Simulation summary

- monoclinic Ti$_{2}$CoS$_{4}$ (No. 12): GGA-PBEsol unit cell volume 207.3 Å³, number of formula units Z 2
- orthorhombic LiRbO (No. 62): r²SCAN volume of the unit cell 202.3 Å³, number of atoms in the cell 12
- orthorhombic LaTe$_{2}$ (No. 62): GGA-PBE unit cell volume 389.6 Å³, number of atoms in the cell 12
- HfFeH (Pmma): SevenNet-l3i5 (machine-learned potential) volume of the conventional unit cell 65.42 Å³, number of formula units Z 2, volume per atom 10.90 Å³
- monoclinic Na$_{2}$BaGeSSe$_{3}$ (No. 8): SevenNet-0 (machine-learned potential) cell volume (16 atoms) 447.5 Å³, volume per atom 27.97 Å³
- NbPt7B (P4/mcc): r²SCAN+rVV10 volume of the conventional unit cell 534.6 Å³, number of formula units Z 4
- Rb2SnSe2O8 (R-3m): OFR2 unit-cell volume (hexagonal axes, Z = 3) 619.7 Å³
- trigonal NiNaCs$_{2}$Br$_{6}$ (No. 164): r²SCAN+U+rVV10 unit-cell volume 313.5 Å³, number of atoms in the cell 10
- Ca4BiTeSBr (I-4m2): r²SCAN0 conventional cell volume (Z = 2) 477.9 Å³, volume per atom 29.87 Å³
- orthorhombic Al$_{4}$Ge$_{3}$ (No. 38): r²SCAN volume of the unit cell 2988 Å³, number of formula units Z 22, volume per atom 19.40 Å³
- hexagonal GaHf$_{6}$Sb$_{2}$ (No. 189): GGA-PBEsol cell volume 185.3 Å³, number of formula units Z 1
- TiV4W8Hg2 (C2/m): r²SCAN cell volume (60 atoms) 975.0 Å³
- tetragonal MgCaSe$_{2}$ (No. 123): GGA-PBEsol unit cell volume (Z = 1) 92.06 Å³
- monoclinic ZrCdSi$_{2}$O$_{7}$ (No. 5): HSE unit-cell volume (Z = 2) 271.9 Å³, volume per atom 12.36 Å³
- Ba5PbTa36O96 (C2): r²SCAN unit cell volume (276 atoms) 3618 Å³
- hexagonal Sn$_{2}$CuAu (No. 187): GGA-PBE cell volume V 172.3 Å³, number of formula units Z 2, volume per atom 21.54 Å³